First-principles data

Within DFT (r2SCAN), orthorhombic NbAu$_5$ (Cmmm, orthorhombic) is found to have a largest Au–ligand distance in the first coordination shell of 3.028 Å.